monoclinic InAlTe3 [Cc], tellurium on the indium site (Te(In)), Δμ at the growth limit of lowest defect ΔH_f by r2SCAN+rVV10 with HSE06 band edges (remark: further charges may be stable) -> midgap formation energy 0.97 eV
CrVO4-type InPO4 [Cmcm], fluorine on the oxygen site (F(O)), 8f (0, 0.25, 0.06), growth conditions giving the lowest defect formation energy by r2SCAN with HSE06 band edges (remark: further charges may be stable) -> midgap formation energy -0.26 eV